Computed values

Fm-3m Al(110) on Fm-3m K2SnCl6(110) | r2SCAN+rVV10 (remark: this method failed a lab check: work of separation) | ideal work of separation 0.808 J m-2